## Al8CoSr2 (P4/mmm)
DFT-r2SCAN results
G: 58 GPa
elastic modulus (E): 133 GPa

## Pd6Mg2B (Fm-3m)
DFT-r2SCAN results
G: 55.9 GPa
elastic modulus (E): 149 GPa
transverse contraction ratio: 0.34
calculated density: 8.87 g/cm3
bulk modulus B: 152 GPa
universal elastic anisotropy index: 0.32

## Ni3P-type Ta3Ge
DFT-r2SCAN results
G: 78 GPa
elastic modulus (E): 208 GPa

## Cd2BiSbO6 (P21)
DFT-r2SCAN results
G: 45 GPa
elastic modulus (E): 120 GPa

## Mg3Pt3Al2 (P63/mcm)
DFT-r2SCAN results
G: 32.5 GPa
elastic modulus (E): 89.4 GPa
transverse contraction ratio: 0.37
calculated density: 8.96 g/cm3
bulk modulus B: 119 GPa
universal elastic anisotropy index: 0.69

## In5La (Immm)
DFT-r2SCAN results
G: 23 GPa
elastic modulus (E): 59 GPa

## SnVO2 (R-3m)
DFT-r2SCAN results
G: 55 GPa
elastic modulus (E): 144 GPa

## dipotassium tetrabromozincate (P21)
r²SCAN+rVV10 results
G: 6.2 GPa
elastic modulus (E): 16.3 GPa
transverse contraction ratio: 0.31
calculated density: 3.43 g/cm3
bulk modulus B: 14.2 GPa
universal elastic anisotropy index: 1.9